With PBEsol, we obtain for barium aluminum zirconium oxide (BaAl₂ZrO₆) (space group R3̄) a volume of the unit cell (hexagonal axes) of 428.5 Å³, a number of atoms in the cell of 30 and a volume per atom of 14.28 Å³. Calculations on AgTeS₂Br (space group P2₁/m) with r²SCAN+rVV10 yield a volume of the unit cell of 254.3 Å³ and a number of atoms in the cell of 10. With r2SCAN, we obtain for lithium gallium hydride (LiGaH₄) (space group I4̄) a volume of the unit cell of 169.2 Å³ and a number of atoms in the cell of 12. Calculations on sodium gallium selenide (NaGaSe₂) (space group I4̄2d) with r²SCAN+rVV10 yield a volume of the unit cell of 412.2 Å³, a number of formula units Z of 4 and a volume per atom of 25.76 Å³. With PET-OMat-S (machine-learned potential), we obtain for Ti3ZrC2As2 (space group P3m1) a volume of the unit cell of 113.0 Å³, a number of atoms in the cell of 8 and a volume per atom of 14.13 Å³. Calculations on the Co-Rh compound CoRh₈ (space group I4/mmm) with r2SCAN yield a volume of the unit cell of 242.8 Å³, a number of formula units Z of 2 and a volume per atom of 13.49 Å³. With PBEsol, we obtain for Ti6BC3 (space group Amm2) a volume of the unit cell of 211.9 Å³ and a number of atoms in the cell of 20. With MACE-MPA-0 (machine-learned potential), we obtain for the Li-Nb-Rh-Tl compound LiNbRhTl (space group F4̄3m) a volume of the unit cell of 260.3 Å³ and a number of formula units Z of 4. Calculations on magnesium tantalum palladium antimonide (Mg₂TaPd₃Sb₃) (space group Cc) with r2SCAN yield a volume of the unit cell (Z = 4) of 739.4 Å³. Calculations on Al₃NAs₂ (space group I4̄m2) with LDA yield a volume of the unit cell (Z = 2) of 207.6 Å³. With MACE-MPA-0+D3(BJ) (machine-learned potential), we obtain for NaAgCd4Ga2Se8 (space group Pm) a volume of the unit cell (16 atoms) of 437.7 Å³. Calculations on Ta₃V₂Ge₃B (space group P6₃/mcm) with PBE yield a volume of the unit cell of 257.9 Å³ and a number of formula units Z of 2.